## CuO4Tc (Cmcm)
r²SCAN results
energy above the hull (EAH): 0.0 meV per atom
E_coh: 4.87 eV atom⁻¹
mass per unit volume: 4.79 g cm⁻³

## CaSn4Te5 (R-3m)
r2SCAN+rVV10 results
mass per unit volume: 5.98 g cm⁻³
decomposition energy ΔEd (compound minus competing phases): 27 meV per atom
E_coh: 3.45 eV atom⁻¹

## P6/mmm ScB2(10-11) on Cmmm Ta5B6(010)
r2SCAN+rVV10 results
minimum distance across the interface d_min: 1.74 angstrom

## AgHfTa (P4/nmm)
GGA-PBEsol results
enthalpy of formation: -0.07 eV atom⁻¹